Computed values

r2SCAN meta-GGA predicts that KNH2SO3 in Pbcm has a H a-axis RMS displacement at 298 K of 0.229 Å, a square root of the b-axis mean-square displacement of H at 298 K of 0.178 Å, a root mean square atomic displacement (H, ∥ c, 298 K) of 0.211 Å, a S a-axis RMS displacement at 298 K of 0.129 Å, a square root of the b-axis mean-square displacement of S at 298 K of 0.119 Å and a root mean square atomic displacement (S, ∥ c, 298 K) of 0.115 Å.
r2SCAN meta-GGA predicts that palladium bismuth selenide (Pd8Bi2Se) in C2/m has a CIELAB lightness of 80, an a* value of -1, a b* of 4 and a C* value in CIELAB color space of 4.
r²SCAN+rVV10 gives lead magnesium chloride (PbMg2Cl6) in P-31m an energy above the convex hull of 23 meV atom⁻¹, a cohesive energy of 3.57 eV/atom, a crystallographic density Dx of 3.49 g/cm3 and a SOC-corrected formation energy of -1.915 eV/atom.
r²SCAN+rVV10 with HSE06 band edges predicts that CuAl(001)/cesium hydride (100) (remark: this method failed a lab check: a barrier's change between two metals on one substrate) has an electron barrier height of 0.88 eV and a hole barrier height of 2.34 eV.